According to r2SCAN+rVV10, LaPTe in Pnma has an E_hull of 55 meV/atom, a cohesion energy of 4.86 eV per atom, an electronic density of states at the Fermi level N(E_F) of 0.06 per eV per atom, an unrenormalised electronic heat capacity coefficient of 0.42 mJ/(mol K²), a D_calc of 6.03 g/cc and a SOC-corrected formation energy of -1.431 eV per atom.

According to r²SCAN, Au4InSn5 in Immm has an E_hull of 57 meV/atom, a cohesion energy of 3.33 eV per atom, an electronic density of states at the Fermi level N(E_F) of 0.36 per eV per atom, an unrenormalised electronic heat capacity coefficient of 8.5 mJ/(mol K²), a D_calc of 9.72 g/cc and a SOC-corrected formation energy of -0.100 eV per atom.

At the PBEsol+DMFT level, Ru4Al3Ge3 in Cmmm shows a Sommerfeld coefficient of 22.54 mJ/(mol K²).

According to PET-OMAD-S (machine-learned potential), BaCaSe2 in R-3m has a lowest zone-center optical phonon frequency (negative if imaginary) of 94.99 1/cm, a direction-averaged CLTE at 300 K of 15.42 ppm/°C, a basal-plane linear expansion coefficient α_⊥ at 300 K of 15.68 ppm/°C, a linear expansion coefficient α_∥c at 300 K of 14.91 ppm/°C, a Grüneisen γ(300 K) of 1.492 and a molar heat capacity at constant pressure and 300 K of 98.84 J/(mol K).

At the r²SCAN level, Fe2CoAuN in P4/mmm shows an E_hull of 89 meV/atom, a cohesion energy of 4.51 eV per atom, an electronic density of states at the Fermi level N(E_F) of 0.68 per eV per atom, an unrenormalised electronic heat capacity coefficient of 8.05 mJ/(mol K²), a D_calc of 10.95 g/cc and a SOC-corrected formation energy of -0.069 eV per atom.

At the r²SCAN level, RhZn2Ge in P63/mmc shows an E_hull of 28 meV/atom, a cohesion energy of 3.39 eV per atom, an electronic density of states at the Fermi level N(E_F) of 0.19 per eV per atom, an unrenormalised electronic heat capacity coefficient of 1.76 mJ/(mol K²) and a D_calc of 8.39 g/cc.

At the r2SCAN+rVV10 level, Y4AsPTe2 in P2/m shows an E_hull of 15 meV/atom, a cohesion energy of 5.42 eV per atom, an electronic density of states at the Fermi level N(E_F) of 0.38 per eV per atom, an unrenormalised electronic heat capacity coefficient of 7.28 mJ/(mol K²), a D_calc of 5.68 g/cc and a SOC-corrected formation energy of -1.794 eV per atom.

At the r²SCAN level, Mn2CrVSe6 in R3 shows a lattice vibrational entropy at 50 K of 34 J/(mol K), a lattice vibrational entropy at 100 K of 117 J/(mol K), a lattice vibrational entropy at 200 K of 255 J/(mol K), a lattice vibrational entropy at 298 K of 346 J/(mol K), a lattice vibrational entropy at 600 K of 516 J/(mol K) and a lattice vibrational entropy at 1000 K of 642 J/(mol K).

According to r²SCAN, SrEu2NpO6 in C2/m has an E_hull of 85 meV/atom, a cohesion energy of 6.01 eV per atom, an electronic density of states at the Fermi level N(E_F) of 1.01 per eV per atom, an unrenormalised electronic heat capacity coefficient of 23.8 mJ/(mol K²), a D_calc of 7.47 g/cc and a SOC-corrected formation energy of -3.276 eV per atom.

At the r²SCAN level, YNiCuGe2 in I-4m2 shows an E_hull of 5 meV/atom, a cohesion energy of 4.71 eV per atom, an electronic density of states at the Fermi level N(E_F) of 0.36 per eV per atom, an unrenormalised electronic heat capacity coefficient of 4.30 mJ/(mol K²) and a D_calc of 7.28 g/cc.

According to PBEsol+DMFT, Ti2HfMoC4 in P2/m has a Sommerfeld coefficient of 7.808 mJ/(mol K²).

According to r²SCAN, SrNiAl2 in Cmcm has an E_hull of 22 meV/atom, a cohesion energy of 3.85 eV per atom, an electronic density of states at the Fermi level N(E_F) of 0.49 per eV per atom, an unrenormalised electronic heat capacity coefficient of 4.60 mJ/(mol K²) and a D_calc of 3.99 g/cc.